First-principles data

compound  symmetry  functional  remark  result
AuLi3  Pm-3m  revPBE  -  cell volume (4 atoms) 64.01 Å³
Tl3AsSe3 (thallium arsenic selenide)  P2_13  r2SCAN+rVV10  -  cell volume 815.1 Å³; number of formula units Z 4; volume per atom 29.11 Å³
FeAlSn  I4mm  SCAN  -  unit cell volume 92.03 Å³; number of atoms in the cell 6
CaIrP  P-6m2  PBEsol  -  unit cell volume 57.98 Å³; number of atoms in the cell 3
TiCu2Al  P6_3/mmc  EAM (force field)  -  unit-cell volume (8 atoms) 123.9 Å³
BeIn15As15Se  Cm  HSEsol  -  conventional cell volume 1723 Å³; number of atoms in the cell 64
WOF4 (tungsten(VI) oxytetrafluoride)  P-1  LAK  -  volume of the conventional unit cell (Z = 4) 325.0 Å³
Ti3VO6  R3  PET-OMat-S (machine-learned potential)  -  volume of the conventional unit cell (hexagonal axes, 30 atoms) 321.4 Å³
GaO (gallium(II) oxide)  Immm  LDA  -  cell volume (Z = 4) 106.1 Å³
CdHg11S12  Pm  Stillinger-Weber (force field)  -  volume of the conventional unit cell (Z = 1) 602.5 Å³
In3GaAl4As8  Pm  PBEsol  -  volume of the conventional unit cell (16 atoms) 396.3 Å³
LaCdAsO  P4/nmm  r2SCAN+rVV10  -  cell volume (8 atoms) 163.4 Å³
Y2ZnIn  Fm-3m  r2SCAN  -  unit cell volume 395.5 Å³; number of atoms in the cell 16
BaSr4Ca  Amm2  HSE06  -  volume of the conventional unit cell 682.1 Å³; number of formula units Z 2
Sn2In2STe4  P-3m1  LDA  -  unit-cell volume (Z = 1) 256.4 Å³; volume per atom 28.49 Å³
CdScAsSe  R3m  PBEsol  doubtful: it relaxed to a cell whose proportions differ from the given one's by over 8%  unit cell volume (hexagonal axes, 12 atoms) 333.8 Å³; volume per atom 27.81 Å³